DFT results

Task: estimate the r2SCAN+rVV10 result for monoclinic As2Se2S (space group C2/m).
Answer: hydrogenic acceptor binding energy 5.1 meV, effective Bohr radius of a hydrogenic acceptor 32.3 Å, hydrogenic donor binding energy 2.4 meV, donor Bohr radius 69.3 Å and static permittivity ε_s in the screened Coulomb potential of a point charge 48.7